DFT results

r2SCAN+rVV10 gives HfSnS4 (P2/m, monoclinic) (at a temperature of 300 K) a lattice thermal conductivity κL of an individual 100 nm crystallite along the a axis of 2.8 W/(m K), a b-axis κph within one 100 nm crystallite of 5.6 W/(m K) and a κL ∥ c (within one 100 nm grain) of 0.72 W/(m K).
r²SCAN predicts that K2ZnGe2O6 (C222_1, orthorhombic) (at a temperature of 300 K) has a lattice thermal conductivity κL of an individual 100 nm crystallite along the a axis of 0.76 W/(m K), a b-axis κph within one 100 nm crystallite of 0.81 W/(m K) and a κL ∥ c (within one 100 nm grain) of 1.1 W/(m K).
r²SCAN predicts that SrCa2V2O8 (R-3, rhombohedral) (at a temperature of 300 K) has a lattice thermal conductivity κL of an individual 100 nm crystallite along the a axis of 1.4 W/(m K), a b-axis κph within one 100 nm crystallite of 1.4 W/(m K) and a κL ∥ c (within one 100 nm grain) of 1.9 W/(m K).
r²SCAN gives Rh2UO6 (P4_2/mnm, tetragonal) (at a temperature of 600 K) a lattice thermal conductivity κL of an individual 100 nm crystallite along the a axis of 6.7 W/(m K), a b-axis κph within one 100 nm crystallite of 6.7 W/(m K) and a κL ∥ c (within one 100 nm grain) of 7.1 W/(m K).
r2SCAN+U+rVV10 gives MoCl3 (molybdenum trichloride) (P-31c, trigonal) (at a temperature of 300 K) a lattice thermal conductivity κL of an individual 100 nm crystallite along the a axis of 3.7 W/(m K), a b-axis κph within one 100 nm crystallite of 3.7 W/(m K) and a κL ∥ c (within one 100 nm grain) of 0.64 W/(m K).
r²SCAN predicts that Ca2MgF6 (P4_2/mnm, tetragonal) (at a temperature of 600 K) has a lattice thermal conductivity κL of an individual 100 nm crystallite along the a axis of 2.5 W/(m K), a b-axis κph within one 100 nm crystallite of 2.5 W/(m K) and a κL ∥ c (within one 100 nm grain) of 2.9 W/(m K).
r²SCAN gives MgHgS2 (Pmc21) (at 300 K) a lattice thermal conductivity κL of an individual 100 nm crystallite along the a axis of 2.4 W/(m K), a b-axis κph within one 100 nm crystallite of 0.66 W/(m K) and a κL ∥ c (within one 100 nm grain) of 0.96 W/(m K).
r2SCAN+rVV10 predicts that CdIn4As4S (R3m, rhombohedral) (at a temperature of 300 K) has a lattice thermal conductivity κL of an individual 100 nm crystallite along the a axis of 6.1 W/(m K), a b-axis κph within one 100 nm crystallite of 6.1 W/(m K) and a κL ∥ c (within one 100 nm grain) of 3.8 W/(m K).
r2SCAN+rVV10 predicts that SnS2 (tin disulfide) (R-3m, rhombohedral) (at a temperature of 600 K) has a lattice thermal conductivity κL of an individual 100 nm crystallite along the a axis of 5.3 W/(m K), a b-axis κph within one 100 nm crystallite of 5.3 W/(m K) and a κL ∥ c (within one 100 nm grain) of 0.61 W/(m K).
r²SCAN gives CaAl2Sb2O7 (R32, rhombohedral) (at a temperature of 600 K) a lattice thermal conductivity κL of an individual 100 nm crystallite along the a axis of 2.2 W/(m K), a b-axis κph within one 100 nm crystallite of 2.2 W/(m K) and a κL ∥ c (within one 100 nm grain) of 1.9 W/(m K).
r2SCAN+rVV10 predicts that TlRe3Se4Cl2 (P-1, triclinic) (at a temperature of 600 K) has a lattice thermal conductivity κL of an individual 100 nm crystallite along the a axis of 0.43 W/(m K), a b-axis κph within one 100 nm crystallite of 0.24 W/(m K) and a κL ∥ c (within one 100 nm grain) of 0.26 W/(m K).
r2SCAN+rVV10 predicts that ZrOTe (P4/nmm) (at 600 K) has a lattice thermal conductivity κL of an individual 100 nm crystallite along the a axis of 4.9 W/(m K), a b-axis κph within one 100 nm crystallite of 4.9 W/(m K) and a κL ∥ c (within one 100 nm grain) of 0.43 W/(m K).
r²SCAN predicts that HoAsSe (Pnma) (at 300 K) (remark: metallic, and in good metals electrons carry most of the heat; the lattice part leaves out scattering by electrons, so may be too high) has a lattice thermal conductivity κL of an individual 100 nm crystallite along the a axis of 1.8 W/(m K), a b-axis κph within one 100 nm crystallite of 6.3 W/(m K) and a κL ∥ c (within one 100 nm grain) of 5.4 W/(m K).
r²SCAN predicts that Cu2MgO4 (I4_1/amd, tetragonal) (at a temperature of 300 K) has a lattice thermal conductivity κL of an individual 100 nm crystallite along the a axis of 24 W/(m K), a b-axis κph within one 100 nm crystallite of 24 W/(m K) and a κL ∥ c (within one 100 nm grain) of 3.0 W/(m K).
r²SCAN predicts that Li4Ba3As4 (Immm, orthorhombic) (at a temperature of 600 K) has a lattice thermal conductivity κL of an individual 100 nm crystallite along the a axis of 0.82 W/(m K), a b-axis κph within one 100 nm crystallite of 0.68 W/(m K) and a κL ∥ c (within one 100 nm grain) of 0.49 W/(m K).
r²SCAN predicts that CsNdO2 (P6_3/mmc, hexagonal) (at a temperature of 600 K) has a lattice thermal conductivity κL of an individual 100 nm crystallite along the a axis of 2.6 W/(m K), a b-axis κph within one 100 nm crystallite of 2.6 W/(m K) and a κL ∥ c (within one 100 nm grain) of 1.5 W/(m K).